- Co1 S2 Ti1 in Pnma: r2SCAN electrons per atom (filled shells, Co 3d) 7.8, band centre from the Fermi level (filled shells, Co 3d) -2.12 eV, electrons per atom (filled shells, Ti 3d) 2.8, band centre from the Fermi level (filled shells, Ti 3d) -2.60 eV, electrons per atom (filled shells, S 3p) 4.6, band centre from the Fermi level (filled shells, S 3p) -4.47 eV
- Fe1 O1 S1 Sr1 in P2₁/m: r2SCAN electrons per atom (filled shells, Fe 3d) 6.3, band centre from the valence band top (filled shells, Fe 3d) -3.19 eV, electrons per atom (filled shells, O 2p) 5.2, band centre from the valence band top (filled shells, O 2p) -4.83 eV, electrons per atom (filled shells, S 3p) 5.3, band centre from the valence band top (filled shells, S 3p) -3.28 eV
- tetragonal TaRu: r2SCAN electrons per atom (filled shells, Ta 5d) 3.8, band centre from the Fermi level (filled shells, Ta 5d) -3.47 eV, electrons per atom (filled shells, Ru 4d) 7.3, band centre from the Fermi level (filled shells, Ru 4d) -3.43 eV
- K1 Pb1 Sb1 in P6₃mc: r2SCAN+rVV10 electrons per atom (filled shells, K 3p) 6.0, band centre from the valence band top (filled shells, K 3p) -15.12 eV, electrons per atom (filled shells, Pb 6s) 1.8, band centre from the valence band top (filled shells, Pb 6s) -8.50 eV, electrons per atom (filled shells, Pb 6p) 2.5, band centre from the valence band top (filled shells, Pb 6p) -2.43 eV